Computed values

Q: What does r2SCAN give for InNi4Sc (space group F-43m)?
A: The number of electrons in occupied 3d states per Sc atom is 2.0, the Sc 3d-band center vs. EF (occupied states) is -2.52 eV, the number of electrons in occupied 3d states per Ni atom is 8.9, the Ni 3d-band center vs. EF (occupied states) is -1.98 eV, the number of electrons in occupied 5s states per In atom is 1.3 and the In 5s-band center vs. EF (occupied states) is -6.85 eV.

Task: estimate the r2SCAN result for Ni6CrV2 (space group C2/m).
Answer: net magnetic moment μ 0.00 μ_B/atom

Q: What does PBEsol give for NbTiC2 (space group R-3m)?
A: The room-temperature resistivity is 16.5 uOhm cm.

Task: estimate the r2SCAN result for ZrLa2CaO6 (space group R-3).
Answer: bulk modulus B0 103 GPa

Task: estimate the HSE06 result for GaKSb (space group Pmmn).
Answer: calculated band gap with SOC 0.00 eV

Q: What does r²SCAN+rVV10 give for C10H11ClN2O2S (space group P-1)?
A: The distance to the convex hull is 226 meV atom⁻¹, the cohesive energy is 4.77 eV/atom and the density is 1.55 g/cm³.

Task: estimate the HSE06 result for α-AgSbS2(1 0 1) (space group C2/c) (terminated by half a plane of Ag over S, from the bulk band edges).
Answer: surface IP 5.47 eV

Task: estimate the r²SCAN+rVV10 result for Bi2AlNa3 (space group Ibam).
Answer: hole effective mass along [001] 0.32 m_e, hole effective mass along the a axis 0.47 m_e and hole effective mass along [010] 1.3 m_e